{"compound": "tetragonal Bi3In5P2", "space_group": "I-4m2", "method": "MACE-MPA-0 (machine-learned potential)", "softest optical mode frequency at q = 0 (negative if unstable) [cm⁻¹]": 23.73}
{"compound": "FeSi2", "space_group": "P4/mmm", "system": "+2% uniaxial strain along [001], other dimensions held", "method": "HSE06 hybrid DFT", "softest optical mode frequency at q = 0 (negative if unstable) [cm⁻¹]": 226.9}
{"compound": "Cd4Co", "space_group": "I4/m", "method": "DFT (PBEsol)", "softest optical mode frequency at q = 0 (negative if unstable) [cm⁻¹]": 57.04}
{"compound": "tetragonal GeLi2PbS4", "space_group": "I-42m", "system": "ε_[001] = -1.2%, uniaxial", "method": "r2SCAN meta-GGA", "softest optical mode frequency at q = 0 (negative if unstable) [cm⁻¹]": 18.54, "average high-frequency dielectric constant": 6.713, "n∞ (orientational average)": 2.591, "optical anisotropy Δn (ne − no)": 0.031}
{"compound": "NiCuZnAl", "space_group": "F-43m", "method": "HSE06 hybrid DFT", "softest optical mode frequency at q = 0 (negative if unstable) [cm⁻¹]": 148.7}
{"compound": "V2Mn3Si", "space_group": "R-3m", "method": "SevenNet-l3i5 (machine-learned potential)", "softest optical mode frequency at q = 0 (negative if unstable) [cm⁻¹]": 77.30}
{"compound": "tetragonal Ba2I2MgS2", "space_group": "I4/mmm", "method": "SevenNet-0 (machine-learned potential)", "softest optical mode frequency at q = 0 (negative if unstable) [cm⁻¹]": 45.64}
{"compound": "tetragonal intermetallic ZrRh2Au", "space_group": "P4/mmm", "method": "r2SCAN meta-GGA", "softest optical mode frequency at q = 0 (negative if unstable) [cm⁻¹]": 120.8}
{"compound": "CaPd3ZnAl", "space_group": "P2/m", "system": "on the lattice of CaNi3ZnAl", "method": "r2SCAN meta-GGA", "softest optical mode frequency at q = 0 (negative if unstable) [cm⁻¹]": 52.74}
{"compound": "hexagonal intermetallic CdLaSn", "space_group": "P63/mmc", "method": "DFT (PBEsol)", "softest optical mode frequency at q = 0 (negative if unstable) [cm⁻¹]": 11.12}
{"compound": "TiCu2", "space_group": "P4/nmm", "method": "DFT (PBEsol)", "softest optical mode frequency at q = 0 (negative if unstable) [cm⁻¹]": 132.1}
{"compound": "trigonal intermetallic Pt9Al2Sn", "space_group": "P-3m1", "method": "r2SCAN meta-GGA", "softest optical mode frequency at q = 0 (negative if unstable) [cm⁻¹]": 39.30}
{"compound": "cubic intermetallic Zn7Rh", "space_group": "Fm-3m", "method": "PET-OMat-S (machine-learned potential)", "softest optical mode frequency at q = 0 (negative if unstable) [cm⁻¹]": 88.67}
{"compound": "rhombohedral rubidium potassium lanthanum bromide RbK2LaBr6", "space_group": "R3", "system": "-0.5% isotropic strain within the (0001) plane", "method": "DFT (PBEsol)", "softest optical mode frequency at q = 0 (negative if unstable) [cm⁻¹]": 33.53, "average high-frequency dielectric constant": 2.732, "n∞ (orientational average)": 1.653, "optical anisotropy Δn (ne − no)": -0.001}
{"compound": "Ti2Mo2N3", "space_group": "C2/m", "method": "MACE-MPA-0 (machine-learned potential)", "softest optical mode frequency at q = 0 (negative if unstable) [cm⁻¹]": 77.21}
{"compound": "rhombohedral Cd4S2Te3Zn", "space_group": "R3m", "method": "DFT (PBEsol)", "softest optical mode frequency at q = 0 (negative if unstable) [cm⁻¹]": 22.62}